Computed values

At the DFT (r2SCAN) level, the (001) surface of IrAl4Ge in I41/amd (ending in half a plane of Al over IrGe) shows a vacuum work function of 4.15 eV.
According to DFT (PBEsol), K$_{3}$NaMoWO$_{8}$ in P3m1, no. 156 (+0.5% uniaxial strain along [11-20]) (remark: without LO-TO splitting) has an ω$_{max}$(Γ) of 941 1/cm.
At the r²SCAN+rVV10 level, AgScSe$_{2}$(10$\bar{1}$0) covered by Cr$_{2}$AlC(0001) (remark: this method failed a lab check: work of separation) shows a work of separation of 2.47 J/m^2.
At the r²SCAN+rVV10 level, amorphous Sb37Ge27Te36 (remark: a learned potential made the glass) shows a harmonic heat capacity at 500 K of 0.223 J g⁻¹ K⁻¹ and a harmonic heat capacity at 600 K of 0.224 J g⁻¹ K⁻¹.
According to r²SCAN+rVV10, monoclinic HfZrO$_{4}$(10$\bar{2}$) [ferroelectric hafnia (210)] covered by YTaO$_{4}$(001) has a work of separation of 1.77 J/m^2, a minimum distance across the interface d$_{min}$ of 2.10 Å and an interfacial dipole shift of 0.03 eV.
According to DFT (r2SCAN), Pd$_{3}$Pt$_{4}$Sb in I4/mmm, no. 139 has a Pd–Pt nearest-neighbor distance of 2.78 Å and a Pt–Sb nearest-neighbor distance of 2.80 Å.
At the r²SCAN+rVV10 and r²SCAN level, C$_{12}$H$_{6}$N$_{2}$O$_{4}$Pb in Pmn2$_{1}$, no. 31 shows a maximum longitudinal piezoelectric coefficient e$_{33}$* of 0.13 C/m2, a largest longitudinal piezoelectric charge coefficient of 5.6 pC/N, a highest shear-mode piezoelectric charge coefficient of 14.2 pC/N, a magnitude of the hydrostatic piezoelectric coefficient d$_{h}$ of 8.6 pC/N, a longitudinal piezoelectric g constant maximised over direction of 94.1 mV m/N and a square of the maximum thickness-mode electromechanical coupling factor of 0.8 %.
At the DFT (r2SCAN) level, NiPt$_{3}$Zn$_{4}$ in I4/mmm, no. 139 shows a Ni–Zn nearest-neighbor distance of 2.60 Å and a Pt–Zn nearest-neighbor distance of 2.60 Å.
At the MACE-MPA-0 (machine-learned potential) level, RuCu$_{8}$ in I4/mmm, no. 139 shows a formation energy from the elements of 0.12 eV atom⁻¹.
According to r²SCAN+rVV10, Bi and In on each other's sites in BiInSe in Pnma (charge: 0) has a total energy change on exchanging the positions of two nearby atoms of 2.38 eV.
According to DFT (r2SCAN), Zr$_{2}$Ni$_{2}$Zn$_{3}$ in C2/m, no. 12 has a hyperbolic spectral bandwidth Δ(ħω) of 0.00 eV and an avg. Im ε$_{inter}$ for λ from 800 to 2500 nm of 40.
At the r²SCAN+rVV10 level, Sn2ReS3Se3 in Cm shows a ⟨d⟩ from the Sn site to its 6 NNs of 2.674 Å.
At the r²SCAN+rVV10 level, Li2AgSbSe4 in I-4 shows a V$_{zz}$ at the Se nucleus of 45.2 ×10²¹ V/m² and a η of the EFG at Se of 0.21.
According to hybrid DFT (HSE06), CdZnS2 in Pmc21 has a computed smallest valence-to-conduction band separation at the same k-point of 2.60 eV, a crystal density of 4.45 g/cm3 and an energy relative to competing phases of 12 meV atom⁻¹.
At the r²SCAN+rVV10 level, α′-Ga$_{2}$S$_{3}$ in Cc, no. 9 shows a self-trapped hole (STH) binding energy of 0.07 eV and a hole polaron level above the VBM of 0.60 eV.
According to DFT (r2SCAN), IrBiSb in P2$_{1}$/c, no. 14 has an ε′(633 nm) of 13 and an imaginary permittivity ε″ at 633 nm of 21.
According to DFT (r2SCAN), Rb$_{6}$Si$_{10}$O$_{23}$ in P$\bar{6}$2m, no. 189 has an E_above_hull of 19 meV atom⁻¹, an atomization energy per atom of 5.80 eV atom⁻¹ and a crystal density of 2.97 g/cm3.
At the r²SCAN + SOC level, free holes in Ba$_{2}$Ca(BO$_{3}$)$_{2}$ in C2/m, no. 12 shows a thermoelectric power at 900 K and a carrier density of 1e+18 cm⁻³ of 825 μV/K, a thermoelectric power at 900 K and a carrier density of 1e+19 cm⁻³ of 627 μV/K, a thermoelectric power at 900 K and a carrier density of 1e+20 cm⁻³ of 429 μV/K and a thermoelectric power at 900 K and a carrier density of 1e+21 cm⁻³ of 232 μV/K.
At the DFT (r2SCAN) level, NbVCo6 in R3m shows a mean atomic volume of 11.4 A^3/atom.
According to r²SCAN+U, Cs2Fe(SO4)2·6H2O in P21/c has a computed smallest valence-to-conduction band separation at the same k-point of 3.66 eV.
At the DFT (r2SCAN) level, the Hf$_{3}$NbAl$_{8}$ (0001) surface in R3m, no. 160 (outermost layer Hf, subsurface Al, Hf and 3 Al and, on the other side, outermost layer 3 Al, subsurface Hf, Al and Nb) shows an average surface formation energy of 1.52 J/m^2 and an average isotropic surface stress (positive = tensile) of 2.3 N/m.
According to r²SCAN+rVV10, C$_{16}$H$_{10}$F$_{2}$N$_{2}$ in P2$_{1}$/c, no. 14 has a m$_{h}$ at 10° to [100] of 1.7 mₑ and a hole effective mass at 10 degrees from the direction perpendicular to the ab plane of 6.6 mₑ.
At the r²SCAN+rVV10 with HSE06 band edges level, a film of BeO$_{2}$H$_{2}$(001) on InAs(110) shows a VBM of the film relative to the substrate of -4.57 eV and a CBM of the film relative to the substrate of 2.74 eV.
At the r²SCAN+rVV10 level, La$_{2}$C$_{2}$Te in C2/c, no. 15 shows a bulk modulus of 69 GPa.